Calculated properties

[PBEsol] In3Ga2Sb5 (I-4m2): unit cell volume = 642.8 Å³, number of formula units Z = 2, volume per atom = 32.14 Å³